formula & space group & method & result \\
\hline
YPdSi$_3$ & I4mm & r2SCAN meta-GGA & plasma frequency 5.22 eV; rms Fermi velocity 7.75 ×10⁵ m/s; resistivity times mean free path 15.4 ×10⁻¹⁶ Ω m²; lowest plasma frequency 3.40 eV; highest plasma frequency 5.92 eV; resistivity times mean free path along best axis 12.5 ×10⁻¹⁶ Ω m² \\
C16H6CuN8 & P-1 & r2SCAN+rVV10 & plasma frequency 0.51 eV; rms Fermi velocity 1.21 ×10⁵ m/s; resistivity times mean free path 254 ×10⁻¹⁶ Ω m²; lowest plasma frequency 0.04 eV; highest plasma frequency 0.67 eV; resistivity times mean free path along best axis 148 ×10⁻¹⁶ Ω m² \\
BaAgN & C2/m & r2SCAN+rVV10 & plasma frequency 2.88 eV; rms Fermi velocity 3.99 ×10⁵ m/s; resistivity times mean free path 25.8 ×10⁻¹⁶ Ω m²; lowest plasma frequency 1.91 eV; highest plasma frequency 3.51 eV; resistivity times mean free path along best axis 17.7 ×10⁻¹⁶ Ω m² \\
NbPdPt & Cmcm & r2SCAN meta-GGA & plasma frequency 5.43 eV; rms Fermi velocity 6.16 ×10⁵ m/s; resistivity times mean free path 10.7 ×10⁻¹⁶ Ω m²; lowest plasma frequency 3.84 eV; highest plasma frequency 7.54 eV; resistivity times mean free path along best axis 5.58 ×10⁻¹⁶ Ω m² \\
Zr$_6$Sn$_2$O & P4/mnc & r2SCAN meta-GGA & plasma frequency 2.25 eV; rms Fermi velocity 2.60 ×10⁵ m/s; resistivity times mean free path 27.4 ×10⁻¹⁶ Ω m²; lowest plasma frequency 2.19 eV; highest plasma frequency 2.37 eV; resistivity times mean free path along best axis 25.0 ×10⁻¹⁶ Ω m² \\
Sr$_2$Zn$_4$Ga & P2$_1$/m & r2SCAN meta-GGA & plasma frequency 3.39 eV; rms Fermi velocity 4.73 ×10⁵ m/s; resistivity times mean free path 21.9 ×10⁻¹⁶ Ω m²; lowest plasma frequency 3.32 eV; highest plasma frequency 3.48 eV; resistivity times mean free path along best axis 20.3 ×10⁻¹⁶ Ω m² \\
Li$_{15}$Si$_4$ & I$\bar{4}$3d & r2SCAN meta-GGA & plasma frequency 1.70 eV; rms Fermi velocity 2.21 ×10⁵ m/s; resistivity times mean free path 42.9 ×10⁻¹⁶ Ω m² \\
Mg$_5$Pt$_4$Sn & P4/mmm & r2SCAN meta-GGA & plasma frequency 6.32 eV; rms Fermi velocity 10.9 ×10⁵ m/s; resistivity times mean free path 14.2 ×10⁻¹⁶ Ω m²; lowest plasma frequency 5.72 eV; highest plasma frequency 6.60 eV; resistivity times mean free path along best axis 13.5 ×10⁻¹⁶ Ω m² \\
Sr3Ag2In7 & R-3m & r2SCAN meta-GGA & plasma frequency 4.97 eV; rms Fermi velocity 7.87 ×10⁵ m/s; resistivity times mean free path 16.7 ×10⁻¹⁶ Ω m²; lowest plasma frequency 3.99 eV; highest plasma frequency 5.40 eV; resistivity times mean free path along best axis 14.6 ×10⁻¹⁶ Ω m² \\
CaMg$_2$Cu$_3$ & P6$_3$/mmc & r2SCAN meta-GGA & plasma frequency 5.42 eV; rms Fermi velocity 7.38 ×10⁵ m/s; resistivity times mean free path 13.0 ×10⁻¹⁶ Ω m²; lowest plasma frequency 5.25 eV; highest plasma frequency 5.51 eV; resistivity times mean free path along best axis 12.5 ×10⁻¹⁶ Ω m² \\
Li2Mg3Pt2Ga & P-4m2 & r2SCAN meta-GGA & plasma frequency 5.85 eV; rms Fermi velocity 8.02 ×10⁵ m/s; resistivity times mean free path 12.2 ×10⁻¹⁶ Ω m²; lowest plasma frequency 5.10 eV; highest plasma frequency 6.19 eV; resistivity times mean free path along best axis 10.8 ×10⁻¹⁶ Ω m² \\
ZrAl4C4 & P-3m1 & r2SCAN meta-GGA & plasma frequency 1.83 eV; rms Fermi velocity 3.21 ×10⁵ m/s; resistivity times mean free path 60.1 ×10⁻¹⁶ Ω m²; lowest plasma frequency 0.38 eV; highest plasma frequency 2.22 eV; resistivity times mean free path along best axis 41.7 ×10⁻¹⁶ Ω m² \\